{"formula": "C22H28N2NiO10", "sg": "P-1, no. 2", "xc": "r2SCAN+rVV10", "energy above hull [meV/atom]": 139, "cohesive energy [eV/atom]": 4.84, "density [g/cm³]": 1.62}
{"formula": "Sc2SiS", "sg": "Cmcm, no. 63", "xc": "r2SCAN+rVV10", "bulk modulus [GPa]": 107}
{"formula": "Ti4Ga5Al", "sg": "P4/m, no. 83", "xc": "DFT (r2SCAN)", "plasma frequency [eV]": 3.64, "rms Fermi velocity [×10⁵ m/s]": 3.75, "resistivity times mean free path [×10⁻¹⁶ Ω m²]": 15.1, "lowest plasma frequency [eV]": 3.07, "highest plasma frequency [eV]": 3.89, "resistivity times mean free path along best axis [×10⁻¹⁶ Ω m²]": 14.0}
{"formula": "CaZnGe", "sg": "P-6m2, no. 187", "xc": "DFT (r2SCAN)", "plasma energy (a) [eV]": 2.5, "plasma energy (c) [eV]": 1.3}
{"formula": "LiEuBi", "sg": "Pnma, no. 62", "xc": "hybrid DFT (HSE06)", "calculated band gap [eV]": 0.25}
{"formula": "Hf3Rh2Pd", "sg": "Cmmm, no. 65", "xc": "DFT (r2SCAN)", "absorption of a small sphere in water (400 to 700 nm) [μm²/μm³]": 25, "absorption of a small sphere in water (700 to 1350 nm) [μm²/μm³]": 5.8}
{"formula": "La3AsS6", "sg": "Cmc21", "xc": "r2SCAN+rVV10", "electron mass (along a) [m_e]": 1.3, "electron mass (along b) [m_e]": 2.6, "electron mass (along c) [m_e]": 2.9}
{"formula": "LiSrBi", "sg": "P4/nmm, no. 129", "xc": "SOGGA", "formation energy [eV per atom]": -0.83}